compound; symmetry; method; unit cell volume [Å³]; number of atoms in the cell
WPBr; P-6m2, No. 187; PBE+D3(BJ); 106.7; 6